Computed values

Q: What does r2SCAN+SOC give for monoclinic lanthanum indium rhodium oxide La2InRhO6 (#14)?
A: The spin splitting of the valence band is 0.00 meV, the valence-band spin-splitting coefficient α is 0.00 eV Å, the conduction-band spin splitting is 0.00 meV and the k-linear conduction-band spin-splitting coefficient is 0.00 eV Å.

Q: What does DFT (r2SCAN) give for triclinic Rh(SO4)F (#2)?
A: The dimensionless Fröhlich coupling strength for electrons is 2.03, the electron polaron binding energy is 177 meV, the m*_pol (electron) is 5.2 m0 and the mean longitudinal optical phonon energy is 85 meV.

Q: What does r2SCAN+rVV10 give for a titanium digermanide (010)/Cu3Al (100) stack?
A: The work of separation is 2.40 J/m^2, the shortest interatomic distance across the interface is 2.34 Å and the Φ(film) − Φ(substrate) is -0.279 eV.

Task: estimate the r2SCAN+rVV10 result for PdRh2Te6 (P-31m).
Answer: imaginary part of the dielectric constant due to interband transitions at 0.5 eV 39, imaginary part of the dielectric constant due to interband transitions at 0.75 eV 39, imaginary part of the dielectric constant due to interband transitions at 1 eV 29, imaginary part of the dielectric constant due to interband transitions at 1.25 eV 23, imaginary part of the dielectric constant due to interband transitions at 1.5 eV 25 and imaginary part of the dielectric constant due to interband transitions at 2 eV 23

Q: What does DFT (PBEsol) give for TiNbSe4 (C2/m)?
A: The volume is 23.4 Å³/atom.

Q: What does DFT (r2SCAN) give for Li3SbS4 (I-42m)?
A: The energy above the convex hull is 0.0 meV per atom, the cohesive energy of the solid is 3.38 eV per atom, the volumetric mass density is 2.58 g/cm^3 and the formation energy per atom including spin-orbit coupling is -0.987 eV per atom.

Task: estimate the DFT (r2SCAN) result for the neutral point defect Vac_{Co} in tetragonal ScMn2Co2Ni2SnSb2 (#119) (Co-rich).
Answer: formation energy 0.10 eV

Task: estimate the DFT (r2SCAN) result for triclinic Ag-Zn-Ga compound Ag6Zn3Ga2 (#2).
Answer: EFG Vzz (Ga) 5.75 ×10²¹ V/m², gallium electric field gradient (EFG) asymmetry parameter 0.68, magnitude of CQ(Ga) 23.8 MHz and max. NQR freq. (Ga) 12.8 MHz

Q: What does DFT (r2SCAN) give for orthorhombic Zr-Nb compound ZrNb3 (#71)?
A: The EFG Vzz (Zr) is -2.08 ×10²¹ V/m², the zirconium electric field gradient (EFG) asymmetry parameter is 0.64, the magnitude of CQ(Zr) is 8.86 MHz and the max. NQR freq. (Zr) is 2.49 MHz.

Task: estimate the r2SCAN+SOC result for n-type conduction in monoclinic Cu2ZnSiTe3S (#8) (remark: The undoped crystal's own electrons and holes change the coefficient by 10 μV/K or more up to 10¹⁸ per cm³ at 600 K and up to 10¹⁹ at 900 K, and the second set's often at heavier doping and lower temperature too. Those values hang on the gap, and on giving electrons and holes the same relaxation time. r2SCAN usually makes a gap too narrow. HSE06 gives these bands a gap of 1.02 eV).
Answer: (PF/τ)_max (300 K, abs(S) ≥ 100 μV/K) 2.3 ×10¹⁰ W/(m K² s), (PF/τ)_max (600 K, abs(S) ≥ 100 μV/K) 11 ×10¹⁰ W/(m K² s) and (PF/τ)_max (900 K, abs(S) ≥ 100 μV/K) 29 ×10¹⁰ W/(m K² s)

Task: estimate the r2SCAN+rVV10 result for the (100) surface of Ba2TiS4 (Pnma) (ending in Ba over 2 S, S, Ti and BaS, from the bulk band edges).
Answer: E_vac − E_CBM 3.05 eV

Q: What does r2SCAN+rVV10 give for Ba3BiN2 (Cmcm)?
A: The minimum N–N interatomic distance is 1.32 Å, the shortest Ba–N bond length is 2.60 Å and the shortest Ba–Bi bond length is 3.91 Å.